Formula  Space group  Case  Functional  Result
Sc6HfZr5  No. 12  -  r2SCAN meta-GGA  theoretical band gap 0.00 eV
MgRh2Bi  I4/mmm  -  r2SCAN meta-GGA  EFG Vzz (Mg) -0.97 ×10²¹ V/m²; ηQ(Mg) 0.00; Mg quadrupolar coupling constant CQ (absolute value) 4.67 MHz; max. NQR freq. (Mg) 1.40 MHz; EFG Vzz (Rh) 2.75 ×10²¹ V/m²; ηQ(Rh) 0.00
Sb8Se9S3  P-1  Fe on Sb's site  r2SCAN+rVV10, against HSE06's band edges  donor ionisation energy (EC − ED) 1.37 eV; EA − EV 0.95 eV; deepest defect transition level, from the nearer of the VBM and CBM 0.54 eV
Bi6ZnO8(SO4)2  C2  (20-1) surface, ending in Bi over O, from the bulk band edges  HSE06 hybrid DFT  surface ionization potential (IP) 6.06 eV
CdSiSb2  I-42d  -  HSE06+D3  theoretical band gap 1.22 eV
BaPbTi2O6  No. 38  +2.4% strain applied along the [010] axis  PET-OMAD-S (machine-learned potential)  energy relative to the unstrained structure 4.202 meV per atom; uniaxial normal stress (compression negative) 4.271 GPa
CdI2-type VTe2  -  -1.5% (0001) biaxial strain  r2SCAN+D3(BJ)  (0001) out-of-plane strain 2.569 %
Ti4NiBi2  No. 140  -  r2SCAN meta-GGA  shear modulus of elasticity 53 GPa
Sc2TaWC4  No. 10  -  r2SCAN meta-GGA  DOS(EF) 0.24 per eV per atom
ScInSn  No. 63  -  r2SCAN meta-GGA  interband contribution to ε2 at 0.5 eV 66; interband contribution to ε2 at 0.75 eV 44; interband contribution to ε2 at 1 eV 37; interband contribution to ε2 at 1.25 eV 31; interband contribution to ε2 at 1.5 eV 29; interband contribution to ε2 at 2 eV 24
NaSnAlF6  P1  -  HSE06+BSE  binding energy of the lowest zero-momentum exciton 1.422 eV; EX (lowest bright state) 4.411 eV; refractive index at 589 nm including excitonic effects 1.740
NTe2O7  No. 62  -  r2SCAN+rVV10  EFG Vzz (N) 0.57 ×10²¹ V/m²; ηQ(N) 0.68; N quadrupolar coupling constant CQ (absolute value) 0.281 MHz; max. NQR freq. (N) 0.259 MHz; EFG Vzz (Te) -42.3 ×10²¹ V/m²; ηQ(Te) 0.25